When Ag₂BaIn₉ (P6/mmm) is calculated with r2SCAN, the real permittivity ε′ at 633 nm is -26 and the imaginary part of the relative permittivity at 633 nm is 20.
We ran r2SCAN+rVV10 on AgBr₆EuFr₂ (Fm3̄m) and found that its real permittivity ε′ at 633 nm is 3.0 and its imaginary part of the relative permittivity at 633 nm is 0.28.
We ran r2SCAN on Al₃Cu₂HfNiY₂ (Amm2) and found that its real permittivity ε′ at 633 nm is 0.62 and its imaginary part of the relative permittivity at 633 nm is 19.
We ran r2SCAN on AuSe (C2/c) and found that its real permittivity ε′ at 633 nm is 4.1 and its imaginary part of the relative permittivity at 633 nm is 8.0.
We ran r2SCAN+rVV10 on Ag₃BaSb₂ (P3̄m1) and found that its real permittivity ε′ at 633 nm is 9.1 and its imaginary part of the relative permittivity at 633 nm is 8.4.
We ran r2SCAN on RbK2(CO3)2 (R-3m) and found that its real permittivity ε′ at 633 nm is 0.94 and its imaginary part of the relative permittivity at 633 nm is 0.85.
When MoCrFe4 (F-43m) is calculated with r2SCAN, the real permittivity ε′ at 633 nm is 0.97 and the imaginary part of the relative permittivity at 633 nm is 39.
When Al₃InPt₂Sc₂ (Cm) is calculated with r2SCAN, the real permittivity ε′ at 633 nm is -2.1 and the imaginary part of the relative permittivity at 633 nm is 19.
When Ga₂GeLa₈ (C2/m) is calculated with r2SCAN, the real permittivity ε′ at 633 nm is -6.6 and the imaginary part of the relative permittivity at 633 nm is 26.
We ran r2SCAN on Ge₁₂Pt₄Y (Im3̄) and found that its real permittivity ε′ at 633 nm is 1.3 and its imaginary part of the relative permittivity at 633 nm is 15.
We ran r2SCAN on CuIr₂Ti (P4/mmm) and found that its real permittivity ε′ at 633 nm is 18 and its imaginary part of the relative permittivity at 633 nm is 43.
We ran r2SCAN on Ta₁₁W (Cmmm) and found that its real permittivity ε′ at 633 nm is -2.7 and its imaginary part of the relative permittivity at 633 nm is 8.2.
We ran r2SCAN+rVV10 on BaRuAs (P4/nmm) and found that its real permittivity ε′ at 633 nm is 1.1 and its imaginary part of the relative permittivity at 633 nm is 10.
When CaIn₂Ir₄Sn₄ (I4̄2m) is calculated with r2SCAN, the real permittivity ε′ at 633 nm is 18 and the imaginary part of the relative permittivity at 633 nm is 13.
We ran r2SCAN on Mg6Pd2Zn (P-3m1) and found that its real permittivity ε′ at 633 nm is -17 and its imaginary part of the relative permittivity at 633 nm is 20.
When Ba3AgAu3 (Imm2) is calculated with r2SCAN, the real permittivity ε′ at 633 nm is -3.7 and the imaginary part of the relative permittivity at 633 nm is 11.